Calculated properties

With r2SCAN+rVV10, we obtain for a neutral missing Pb atom (v$_\text{Pb}$) in Rb$_2$CdPb (#63) (periodic cell with 32 atoms) (remark: doubtful: the moment doesn't fit the electron count, so bands are partly filled on this k-mesh) a total magnetic moment per cell of 0.750 μ_B and a largest local magnetic moment (spin contribution) of 0.036 μ_B. With vdW-DF-C09, we obtain for Rh replacing Sn (Rh$_\text{Sn}$) in lanthanum stannate pyrochlore (sublattice concentration 1/8) a total magnetic moment per cell of 1 μ_B and a largest local magnetic moment (spin contribution) of 0.605 μ_B. Calculations on a neutral Al vacancy (site 1 of 3) in Ga5Al3P2As6 (Pm) (32-atom cell) with r2SCAN meta-GGA (remark: doubtful: the moment doesn't fit the electron count, so bands are partly filled on this k-mesh) yield a total magnetic moment per cell of 0.672 μ_B and a largest local magnetic moment (spin contribution) of 0.326 μ_B. With DFT (PBEsol), we obtain for Ni substituting for Sn in stannite Cu2CdSnSe4 (I-42m) (1 in 4) (remark: doubtful: the moment doesn't fit the electron count, so bands are partly filled on this k-mesh) a total magnetic moment per cell of 0.907 μ_B and a largest local magnetic moment (spin contribution) of 0.497 μ_B. With r2SCAN meta-GGA, we obtain for Lu replacing Nb (Lu$_\text{Nb}$) in ferroelectric LN (sublattice concentration 1/8) a total magnetic moment per cell of 2 μ_B and a largest local magnetic moment (spin contribution) of 0.737 μ_B. With PBEsol+SOC, we obtain for Si replacing Ge (Si$_\text{Ge}$) in tetragonal spinel GeCu$_2$O$_4$ (sublattice concentration 1/4) a total magnetic moment per cell of 0.000 μ_B, a largest local magnetic moment (spin contribution) of 0.554 μ_B and a maximum absolute local orbital moment of 0.033 μ_B. Calculations on In replacing Nb (In$_\text{Nb}$) (3-fold site) in hexagonal perovskite Ba$_5$Nb$_4$O$_{15}$ (sublattice concentration 1/4) with TASK yield a total magnetic moment per cell of 2 μ_B and a largest local magnetic moment (spin contribution) of 0.610 μ_B. With mTASK, we obtain for a neutral missing Sb atom (v$_\text{Sb}$) in K$_2$NaSbO$_4$ (#82) (periodic cell with 32 atoms) a total magnetic moment per cell of 5 μ_B and a largest local magnetic moment (spin contribution) of 1.116 μ_B. Calculations on a neutral Sn vacancy in Mg2SnGeN4 (Pc) (32-atom cell) with DFT (PBEsol) yield a total magnetic moment per cell of 4.001 μ_B. Calculations on Rh substituting for Ti in TiO2-II (Pbcn) (1 in 8) with DFT-LDA yield a total magnetic moment per cell of 1 μ_B and a largest local magnetic moment (spin contribution) of 0.515 μ_B. With WC, we obtain for As replacing Se (As$_\text{Se}$) (site 2 of 3) in La$_3$AgSnSe$_7$ (#173) (sublattice concentration 1/14) (remark: doubtful) a total magnetic moment per cell of 0.330 μ_B and a largest local magnetic moment (spin contribution) of 0.159 μ_B. Calculations on Bi replacing Ti (Bi$_\text{Ti}$) (site 3 of 3) in Ti$_3$SiO$_8$ (#6) (sublattice concentration 1/6) with r2SCAN+D3(BJ)-ATM (remark: doubtful: it relaxed to a cell whose proportions differ from the given one's by over 8%) yield a total magnetic moment per cell of 1 μ_B and a largest local magnetic moment (spin contribution) of 0.175 μ_B. With r2SCAN+rVV10, we obtain for a neutral missing Ge atom (v$_\text{Ge}$) in Cu$_2$MnGeSe$_4$ (#31) (periodic cell with 32 atoms) a total magnetic moment per cell of 16 μ_B and a largest local magnetic moment (spin contribution) of 4.244 μ_B. Calculations on Ge replacing B (Ge$_\text{B}$) in Ba$_2$BO$_3$Br (#164) (sublattice concentration 1/6) with r2SCAN meta-GGA yield a total magnetic moment per cell of 1 μ_B and a largest local magnetic moment (spin contribution) of 0.293 μ_B. Calculations on Br replacing O (Br$_\text{O}$) in iron sesquioxide (Fe$_2$O$_3$) (#167) (sublattice concentration 1/24) with HISS (remark: doubtful: the cells may be in different spin or electronic states, so their differences needn't come from the stated change) yield a total magnetic moment per cell of 55 μ_B. With HSE06 hybrid DFT, we obtain for Zn replacing Al (Zn$_\text{Al}$) (site 1 of 5) in GaAl$_5$P$_4$As$_2$ (#156) (Zn doping level: 5%) (remark: doubtful) a total magnetic moment per cell of 0.000 μ_B and a largest local magnetic moment (spin contribution) of 0.000 μ_B. Calculations on a neutral P vacancy (site 2 of 5) in In3Ga5P8 (Amm2) (32-atom cell) with AM05 (remark: doubtful: the moment doesn't fit the electron count, so bands are partly filled on this k-mesh) yield a total magnetic moment per cell of 0.854 μ_B and a largest local magnetic moment (spin contribution) of 0.197 μ_B. With r2SCAN+D3(BJ), we obtain for S replacing O (S$_\text{O}$) in BaCuO$_6$I (#149) (S doping level: 2.08%) a total magnetic moment per cell of 16 μ_B and a largest local magnetic moment (spin contribution) of 1.012 μ_B. Calculations on vanadium replacing Mg in wurtzite magnesium telluride (sublattice concentration 1/18) with r2SCAN meta-GGA yield a total magnetic moment per cell of 3 μ_B and a largest local magnetic moment (spin contribution) of 2.734 μ_B. With r2SCAN+D3(BJ)-ATM, we obtain for Bi replacing Sn (Bi$_\text{Sn}$) (6-fold site) in a sheet of tin sesquioxide (Sn$_2$O$_3$) (sublattice concentration 1/12) a total magnetic moment per cell of 1 μ_B and a largest local magnetic moment (spin contribution) of 0.125 μ_B. With TM, we obtain for a neutral P vacancy (site 1 of 5) in Ga4BP5 (R3m) (40-atom cell) a total magnetic moment per cell of 0.916 μ_B and a largest local magnetic moment (spin contribution) of 0.249 μ_B. Calculations on Sn replacing Ga (Sn$_\text{Ga}$) (site 1 of 2) in In$_5$Ga$_2$P$_7$ (#160) (sublattice concentration 1/6) with DFT (PBEsol) (remark: doubtful: it relaxed to a cell whose proportions differ from the given one's by over 8%) yield a total magnetic moment per cell of 0.375 μ_B and a largest local magnetic moment (spin contribution) of 0.056 μ_B. With DFT-LDA, we obtain for Re replacing Sn in NiAs-type AuSn (substitution level 1/16) (remark: doubtful) a total magnetic moment per cell of 1.869 μ_B. With DFT (PBEsol), we obtain for a neutral Mn antisite on the Ge site (Mn$_\text{Ge}$) in YMnGeO$_5$ (#2) (periodic cell with 32 atoms) a total magnetic moment per cell of 5 μ_B and a largest local magnetic moment (spin contribution) of 3.237 μ_B. With DFT (PBEsol), we obtain for Nb substituting for Ge in GeSe2 (I-42d) (1 in 10) a total magnetic moment per cell of 1 μ_B and a largest local magnetic moment (spin contribution) of 0.442 μ_B. Calculations on a neutral missing Cd atom (v$_\text{Cd}$) in ordered Mg$_{0.5}$Cd$_{0.5}$S (#115) (periodic cell with 32 atoms) with DFT (PBEsol) yield a total magnetic moment per cell of 2 μ_B and a largest local magnetic moment (spin contribution) of 0.266 μ_B. Calculations on Tc replacing Re in double perovskite Ba2CoReO6 (substitution level 1/4) with BEEF-vdW (remark: not the ground state) yield a total magnetic moment per cell of 8.001 μ_B and a largest local magnetic moment (spin contribution) of 2.461 μ_B. Calculations on N replacing O (N$_\text{O}$) in Ba$_2$ScAsO$_6$ (#225) (sublattice concentration 1/24) with r2SCAN meta-GGA yield a total magnetic moment per cell of 1 μ_B and a largest local magnetic moment (spin contribution) of 0.623 μ_B. With PBEsol+SOC, we obtain for Pt substituting for Te (6-fold site) in Te4O9 (R-3) (1 in 8) a total magnetic moment per cell of 0.034 μ_B and a largest local magnetic moment (spin contribution) of 0.009 μ_B. Calculations on a neutral H interstitial in K2GeCl6 (I4/m) (36-atom cell) with HSE06 hybrid DFT yield a total magnetic moment per cell of 1 μ_B and a largest local magnetic moment (spin contribution) of 0.268 μ_B. Calculations on a neutral missing As atom (v$_\text{As}$) (site 1 of 2) in ordered AlAs$_{0.8}$Sb$_{0.2}$ (#44) (periodic cell with 30 atoms) with r2SCAN+rVV10 (remark: doubtful: the moment doesn't fit the electron count, so bands are partly filled on this k-mesh) yield a total magnetic moment per cell of 0.889 μ_B and a largest local magnetic moment (spin contribution) of 0.105 μ_B. With DFT (PBEsol), we obtain for Bi substituting for Hf in Ba3Hf2ZrO9 (P-3m1) (1 in 6) a total magnetic moment per cell of 1 μ_B and a largest local magnetic moment (spin contribution) of 0.171 μ_B.